DFT results

| crystal | symmetry | theory | remark | formation energy [eV per atom] |
|---|---|---|---|---|
| Sc4CSeS2 | P2/m | LAK | doubtful: it includes the strain energy of another functional's geometry | -1.65 |
| B<sub>2</sub>AsP | Pmc2<sub>1</sub> | hybrid DFT (HSE06) | - | -0.29 |